Calculated properties

Task: estimate the DFT (r2SCAN) result for AgSc3N (space group Imma, no. 74).
Answer: average Sc Bader charge 1.54 e, average Ag Bader charge -2.57 e and average N Bader charge -2.04 e

Q: What does DFT (r2SCAN) give for NbTa2In2Se6 (space group R32, no. 155)?
A: The average In Bader charge is 0.60 e, the average Ta Bader charge is 1.53 e, the average Nb Bader charge is 1.41 e and the average Se Bader charge is -0.94 e.

Task: estimate the DFT (r2SCAN) result for AlGaCa (space group Pnma, no. 62).
Answer: average Ca Bader charge 1.32 e, average Ga Bader charge -1.87 e and average Al Bader charge 0.55 e

Q: What does DFT (r2SCAN) give for Ru5V6Nb (space group Cmmm, no. 65)?
A: The average Nb Bader charge is 0.20 e, the average V Bader charge is 0.99 e and the average Ru Bader charge is -1.22 e.

Q: What does r²SCAN+U give for NpCs2O2Br4 (space group C2/m, no. 12)?
A: The average Cs Bader charge is 0.87 e, the average Np Bader charge is 2.63 e, the average O Bader charge is -0.88 e and the average Br Bader charge is -0.66 e.

Task: estimate the DFT (r2SCAN) result for SnB2S4 (space group Cccm, no. 66).
Answer: average Sn Bader charge 1.17 e, average B Bader charge 1.64 e and average S Bader charge -1.11 e

Task: estimate the DFT (r2SCAN) result for Zn8Au2Co (space group Immm, no. 71).
Answer: average Co Bader charge -0.10 e, average Au Bader charge -0.99 e and average Zn Bader charge 0.26 e

Q: What does DFT (r2SCAN) give for Zn2SrBa (space group P4/mmm, no. 123)?
A: The average Ba Bader charge is 1.03 e, the average Sr Bader charge is 1.23 e and the average Zn Bader charge is -1.13 e.

Q: What does r²SCAN+U give for PdNiRbF6 (space group C2, no. 5)?
A: The average Rb Bader charge is 0.94 e, the average Ni Bader charge is 1.49 e, the average Pd Bader charge is 1.60 e and the average F Bader charge is -0.67 e.

Q: What does DFT (r2SCAN) give for Fe2CoSe4 (space group C2/m, no. 12)?
A: The average Co Bader charge is 0.61 e, the average Fe Bader charge is 0.86 e and the average Se Bader charge is -0.58 e.

Q: What does DFT (r2SCAN) give for UNiSb2 (space group P4/nmm)?
A: The average U Bader charge is 1.48 e, the average Ni Bader charge is -0.38 e and the average Sb Bader charge is -0.55 e.

Q: What does DFT (r2SCAN) give for Ga2V3TaC2 (space group P3m1, no. 156)?
A: The average Ta Bader charge is 1.24 e, the average V Bader charge is 1.24 e, the average Ga Bader charge is -0.64 e and the average C Bader charge is -1.84 e.

Task: estimate the DFT (r2SCAN) result for PdSc3 (space group Immm, no. 71).
Answer: average Sc Bader charge 0.86 e and average Pd Bader charge -2.58 e

Q: What does DFT (r2SCAN) give for In5PtLa (space group P4/mmm, no. 123)?
A: The average La Bader charge is 1.26 e, the average Pt Bader charge is -1.34 e and the average In Bader charge is 0.02 e.

Task: estimate the DFT (r2SCAN) result for Mn2ScCP (space group Cmcm, no. 63).
Answer: average Sc Bader charge 1.75 e, average Mn Bader charge 0.60 e, average C Bader charge -1.66 e and average P Bader charge -1.30 e

Task: estimate the r²SCAN+rVV10 result for MgK3Rb3Br8 (space group R-3m, no. 166).
Answer: average Rb Bader charge 0.84 e, average K Bader charge 0.84 e, average Mg Bader charge 1.72 e and average Br Bader charge -0.85 e

Q: What does r²SCAN+rVV10 give for PuThBr5 (space group P21/m, no. 11)?
A: The average Th Bader charge is 1.99 e, the average Pu Bader charge is 1.48 e and the average Br Bader charge is -0.69 e.

Task: estimate the r²SCAN+U+rVV10 result for SrMnCl5 (space group C2/c).
Answer: average Sr Bader charge 1.65 e, average Mn Bader charge 1.60 e and average Cl Bader charge -0.65 e

Task: estimate the DFT (r2SCAN) result for Al3Sr2Si (space group R-3m, no. 166).
Answer: average Sr Bader charge 1.22 e, average Al Bader charge -0.26 e and average Si Bader charge -1.66 e

Q: What does DFT (r2SCAN) give for Al5Ga3La2 (space group Ibam, no. 72)?
A: The average La Bader charge is 1.38 e, the average Ga Bader charge is -1.78 e and the average Al Bader charge is 0.52 e.

Task: estimate the DFT (r2SCAN) result for AuAs2 (space group C2/c, no. 15).
Answer: average Au Bader charge -0.15 e and average As Bader charge 0.08 e

Task: estimate the DFT (r2SCAN) result for Ba2NiPt4Sn3 (space group P-4m2).
Answer: average Ba Bader charge 1.31 e, average Ni Bader charge 0.16 e, average Pt Bader charge -1.11 e and average Sn Bader charge 0.56 e

Q: What does DFT (r2SCAN) give for Pt2Sb (space group C2/m, no. 12)?
A: The average Pt Bader charge is -0.45 e and the average Sb Bader charge is 0.90 e.

Q: What does DFT (r2SCAN) give for NiTlIO6 (space group P312, no. 149)?
A: The average Tl Bader charge is 1.76 e, the average Ni Bader charge is 1.36 e, the average I Bader charge is 3.57 e and the average O Bader charge is -1.11 e.

Q: What does r²SCAN+rVV10 give for La6P2TeS3 (space group C2/m, no. 12)?
A: The average La Bader charge is 1.61 e, the average P Bader charge is -1.86 e, the average Te Bader charge is -1.35 e and the average S Bader charge is -1.52 e.

Task: estimate the r²SCAN+U result for NiBiO3 (space group P21/m, no. 11).
Answer: average Bi Bader charge 2.20 e, average Ni Bader charge 1.33 e and average O Bader charge -1.18 e

Task: estimate the r²SCAN+rVV10 result for CdSr2BaBr8 (space group P2/m, no. 10).
Answer: average Ba Bader charge 1.58 e, average Sr Bader charge 1.60 e, average Cd Bader charge 1.13 e and average Br Bader charge -0.74 e

Q: What does r²SCAN+rVV10 give for Ba2SiAs3 (space group Cmce, no. 64)?
A: The average Ba Bader charge is 1.35 e, the average Si Bader charge is 1.03 e and the average As Bader charge is -1.24 e.

Q: What does DFT (r2SCAN) give for Zn3Ni2Sc2 (space group C2/m, no. 12)?
A: The average Sc Bader charge is 1.52 e, the average Ni Bader charge is -0.83 e and the average Zn Bader charge is -0.46 e.

Q: What does r²SCAN+rVV10 give for IrMgKCl6 (space group P-31c, no. 163)?
A: The average K Bader charge is 0.88 e, the average Mg Bader charge is 1.73 e, the average Ir Bader charge is 1.06 e and the average Cl Bader charge is -0.61 e.

Q: What does r²SCAN+rVV10 give for C5H3BrN2S (space group P21/c, no. 14)?
A: The average C Bader charge is 0.32 e, the average H Bader charge is 0.26 e, the average N Bader charge is -1.31 e, the average S Bader charge is 0.29 e and the average Br Bader charge is -0.03 e.

Task: estimate the DFT (r2SCAN) result for Zr2Ni3Zn9 (space group C2/c).
Answer: average Zr Bader charge 1.54 e, average Ni Bader charge -0.56 e and average Zn Bader charge -0.15 e